First-principles data

Zr$_{6}$N$_{5}$ (P4/mmm, no. 123) | DFT (r2SCAN) | logarithmic average phonon frequency ω$_{log}$ in r2SCAN 20.8 meV | r2SCAN London penetration depth λ$_{L}$ in the clean limit 64 nm | coherence length ξ of the defect-free superconductor 10 nm | relative width of the superconducting gap distribution on the Fermi surface (r2SCAN functional) 48 % | r2SCAN product λ⟨ω²⟩ of EPC constant and mean square phonon frequency 1126 meV²